Computed values

r2SCAN predicts that V6CN5 (P2/m) has a unit cell volume (Z = 1) of 104.5 Å³. MACE-MPA-0 (machine-learned potential) predicts that GeP2Se4 (I-4m2) has a unit cell volume of 305.6 Å³ and a number of atoms in the cell of 14. GFN1-xTB (tight binding) predicts that TiSi4C5 (R3m) has a unit cell volume (hexagonal axes) of 338.7 Å³ and a number of atoms in the cell of 30. PBEsol gives MgBaGeSe4 (P4/nbm) a unit cell volume of 418.1 Å³, a number of formula units Z of 2 and a volume per atom of 29.86 Å³. LAK gives LuSi (Cmcm) a unit cell volume (8 atoms) of 161.0 Å³. HSE03 gives Sn2PbBa3O9 (P-3m1) a unit cell volume (Z = 1) of 217.9 Å³. PBE gives Er2Ba2Se3S2 (Cmc21) a unit cell volume (Z = 4) of 1057 Å³ and a volume per atom of 29.35 Å³. r²SCAN+U predicts that Co3NiCaO8 (R-3m) has a unit cell volume (hexagonal axes) of 466.8 Å³ and a number of atoms in the cell of 39. PET-OMat-S (machine-learned potential) predicts that Au2BaSb2 (P21/m) has a unit cell volume of 274.2 Å³ and a number of formula units Z of 2. PBE predicts that CdSn4S3Te2 (R3m) has a unit cell volume (hexagonal axes) of 815.4 Å³ and a number of formula units Z of 3. r²SCAN+D3(BJ) predicts that InS (P-1) has a unit cell volume of 94.62 Å³, a number of formula units Z of 2 and a volume per atom of 23.65 Å³. r2SCAN gives YSc (Pnma) a unit cell volume (8 atoms) of 233.8 Å³.